{"formula": "hexagonal Sn3Th2Y3", "sg": "P6_3/mcm", "xc": "r²SCAN", "magnetic moment [μB/formula unit]": 0.00}
{"formula": "Mn3Co", "sg": "P4/mmm", "xc": "r²SCAN", "net magnetic moment [μB/formula unit]": 11.28}
{"formula": "orthorhombic AlLaSrBaO5", "sg": "Ima2", "xc": "HSE", "net magnetic moment [μB per formula unit]": 0.00}
{"formula": "orthorhombic PdFeB2", "sg": "Imma", "xc": "GGA-PBE", "remark": "another spin order may be lower", "magnetic moment [μB per formula unit]": 0.80}
{"formula": "tetragonal Bi2Cu2CeLaSb2", "sg": "P4mm", "xc": "r2SCAN+rVV10", "magnetic moment [μB/formula unit]": 0.00}
{"formula": "tetragonal Sn4AgSe5", "sg": "I4/m", "xc": "r2SCAN+rVV10", "net magnetic moment per f.u. [Bohr magnetons]": 0.00}
{"formula": "rhombohedral InCsO2", "sg": "R-3m", "xc": "r²SCAN", "total magnetic moment [μB/formula unit]": 0.00}
{"formula": "tetragonal Al4Nb2Gd", "sg": "I4/mmm", "xc": "r²SCAN", "remark": "another spin order may be lower", "total magnetic moment per formula unit [μB]": 7.22}
{"formula": "trigonal PtSrSbO6", "sg": "P312", "xc": "r²SCAN", "magnetic moment [μB per formula unit]": 1.00}
{"formula": "monoclinic PuLiNaCl5", "sg": "C2/c", "xc": "r2SCAN+rVV10", "total moment μ_tot [μB per formula unit]": 5.00}
{"formula": "orthorhombic Ga2Pd6Pr3", "sg": "Immm", "xc": "r²SCAN", "remark": "4f moments left out", "magnetic moment per formula unit [μB]": 0.00}
{"formula": "trigonal Mo2VS4Te2", "sg": "P3m1", "xc": "HSE06+D3(BJ)", "remark": "another spin order may be lower", "magnetic moment [μB per formula unit]": 1.17}
{"formula": "cubic ZnRhAs", "sg": "F-43m", "xc": "r²SCAN", "net magnetic moment per f.u. [Bohr magnetons]": 0.00}
{"formula": "orthorhombic PdMnFe6B4", "sg": "Amm2", "xc": "HISS", "remark": "another spin order may be lower", "magnetic moment per formula unit [μB]": 20.50}
{"formula": "Na2CuF4", "sg": "P21/c", "xc": "vdW-DF", "total magnetic moment per formula unit [μB]": 1.00}
{"formula": "triclinic Zr12Si8SeS3", "sg": "P-1", "xc": "DFT-LDA", "net magnetic moment [μB per formula unit]": 0.00}
{"formula": "hexagonal Sr3B2V3O12", "sg": "P-62m", "xc": "r²SCAN", "remark": "another spin order may be lower", "magnetic moment [μB per formula unit]": 3.0}
{"formula": "tetragonal MnNiSrAs2", "sg": "I-4m2", "xc": "optB88-vdW", "total moment μ_tot [μB per formula unit]": 2.97}
{"formula": "NaV6Au2O12", "sg": "P-3", "xc": "r²SCAN", "remark": "another spin order may be lower", "net moment per formula unit [μB]": 9.01}
{"formula": "monoclinic CrK4P2Br2", "sg": "P2/m", "xc": "r2SCAN+rVV10", "total magnetic moment per formula unit [μB]": 0.00}
{"formula": "rhombohedral Sn2Sr", "sg": "R-3m", "xc": "r2SCAN+rVV10", "net magnetic moment [μB/formula unit]": 0.00}
{"formula": "tetragonal Ni3Ta2", "sg": "P4/nmm", "xc": "r2SCAN+rVV10", "total spin moment per formula unit [μB]": 0.00}
{"formula": "trigonal vanadium(II) fluoride", "sg": "P-3m1", "xc": "r2SCAN+U+rVV10", "total spin moment [μB per formula unit]": 0.00}
{"formula": "monoclinic Bi2SnPbPd4", "sg": "Cm", "xc": "r2SCAN+rVV10", "total spin moment [μB/formula unit]": 0.00}